DFT results

The (10-11) face of trigonal Ba6PdCu (P-31c) (outermost layer Ba, subsurface Ba, Ba and Pd and, on the other side, outermost layer Ba, subsurface Ba, Ba, Cu and Pd) was studied in r²SCAN, where its averaged surface energy E_surf equals 0.42 J m-2 and its tensile surface stress averaged over both faces and all in-plane directions equals 0.2 N/m. Within r2SCAN+rVV10, cubic CeTe (Fm-3m) is found to have an absorption cross section per unit volume of a small sphere in water from 400 to 700 nm of 24 μm²/μm³ and an absorption cross section per unit volume of a small sphere in water from 700 to 1350 nm of 15 μm²/μm³.